Crystal & Symmetry & Theory & Result \\
\hline
N3 Nb1 Ta2 & Pmm2, no. 25 & PBEsol & volume of the unit cell 134.7 Å³; number of atoms in the cell 12 \\
As1 Co1 Fe1 Ge1 & P2$_1$/c, no. 14 & r2SCAN & cell volume V (Z = 4) 214.9 Å³ \\
F6 K2 Os1 & P-3m1, no. 164 & r²SCAN+rVV10 & volume of the unit cell (9 atoms) 128.3 Å³ \\
Ho1 Mn1 P1 S1 & Cmc2$_1$, no. 36 & r²SCAN+rVV10 & unit cell volume 340.5 Å³; number of atoms in the cell 16 \\